Computed values

[an optimally tuned hybrid (PBE-based)] O7Zn3Zr2 in Cmc21: tuned fraction of short-range exact exchange = 24.8 %, Wannier function spread (tuning orbital) = 1.08 Å²